compound & space group & system & method & drift mobility at 300 K [cm²/(V s)] & weighted mobility at 300 K [cm²/(V s)] & diffusion coefficient at 300 K [cm²/s] & momentum relaxation time at 300 K [fs] & acoustic branches share of resistance to nearest 5 percent & conductivity mass at 300 K [m_e] \\
\hline
2H-tin disulfide & No. 164 & holes & PBEsol on HSE06 bands + spin-orbit coupling & 6.9 & 120 & 0.18 & 5.9 & 35 & 1.5 \\